Computed values

Formula & Space group & System & Method & Result \\
\hline
Ga$_4$Pd$_2$Mg$_3$ & C2/m & - & DFT (r2SCAN) & bulk modulus 89 GPa \\
Sc$_5$Si$_3$ (101) surface & I4/mcm & 4.8 Å slab & hybrid DFT (HSE06) & density of states within about 0.2 eV of the Fermi level 0.746 states/eV per atom \\